DFT results

Crystal; Space group; Method; Result
NbScSrBaO₆; P4/nmm; GGA-PBE; unit-cell volume (20 atoms) 279.8 Å³
PbSb2O6-type CaSb₂O₆; P3̄1m; MACE-MPA-0 (machine-learned potential); unit-cell volume (Z = 1) 125.0 Å³
Bi₂SbAs; Pm; GGA-PBEsol; "unit cell volume 120.6 Å³; number of atoms in the cell 4"
Na3As-type Na₃Sb; -; RPBE; "conventional cell volume 249.4 Å³; number of atoms in the cell 8; volume per atom 31.18 Å³"